* Cs$_{2}$NaCrO$_{4}$ (space group P2$_{1}$): r2SCAN+U electric field gradient (EFG) V$_{zz}$ at sodium nuclei 0.51 ×10²¹ V/m², Na quadrupolar asymmetry parameter η$_{Q}$ 0.10, magnitude of the Na quadrupole coupling constant 1.28 MHz, highest ν$_{NQR}$(Na) 0.643 MHz, electric field gradient (EFG) V$_{zz}$ at chromium nuclei 9.30 ×10²¹ V/m², Cr quadrupolar asymmetry parameter η$_{Q}$ 0.34
* CuAgGa4 (space group P4/mmm): DFT (r2SCAN) electric field gradient (EFG) V$_{zz}$ at gallium nuclei -2.85 ×10²¹ V/m², Ga quadrupolar asymmetry parameter η$_{Q}$ 0.90, magnitude of the Ga quadrupole coupling constant 11.8 MHz, highest ν$_{NQR}$(Ga) 6.63 MHz
* BaZrSiO$_{5}$ (space group C2/c): DFT (r2SCAN) electric field gradient (EFG) V$_{zz}$ at barium nuclei 18.3 ×10²¹ V/m², Ba quadrupolar asymmetry parameter η$_{Q}$ 0.96, magnitude of the Ba quadrupole coupling constant 105 MHz, highest ν$_{NQR}$(Ba) 59.7 MHz, electric field gradient (EFG) V$_{zz}$ at zirconium nuclei -20.1 ×10²¹ V/m², Zr quadrupolar asymmetry parameter η$_{Q}$ 0.56
* LiAcNpO$_{5}$ (space group C2/c): r2SCAN+U electric field gradient (EFG) V$_{zz}$ at lithium nuclei 0.121 ×10²¹ V/m², Li quadrupolar asymmetry parameter η$_{Q}$ 0.62, magnitude of the Li quadrupole coupling constant 0.117 MHz, highest ν$_{NQR}$(Li) 0.062 MHz, electric field gradient (EFG) V$_{zz}$ at actinium nuclei 67.8 ×10²¹ V/m², Ac quadrupolar asymmetry parameter η$_{Q}$ 0.12
* Y$_{8}$Sn$_{5}$P (space group I$\bar{4}$): DFT (r2SCAN) electric field gradient (EFG) V$_{zz}$ at phosphorus nuclei 4.15 ×10²¹ V/m², P quadrupolar asymmetry parameter η$_{Q}$ 0.00
* AgPdF$_{4}$ (space group I4/mcm): DFT (r2SCAN) electric field gradient (EFG) V$_{zz}$ at silver nuclei -1.81 ×10²¹ V/m², Ag quadrupolar asymmetry parameter η$_{Q}$ 0.00, electric field gradient (EFG) V$_{zz}$ at fluorine nuclei 15.6 ×10²¹ V/m², F quadrupolar asymmetry parameter η$_{Q}$ 0.05
* WCrP (space group Pnma): DFT (r2SCAN) electric field gradient (EFG) V$_{zz}$ at phosphorus nuclei 3.68 ×10²¹ V/m², P quadrupolar asymmetry parameter η$_{Q}$ 0.25
* W$_{2}$RhPt$_{5}$ (space group Amm2): DFT (r2SCAN) electric field gradient (EFG) V$_{zz}$ at rhodium nuclei 2.79 ×10²¹ V/m²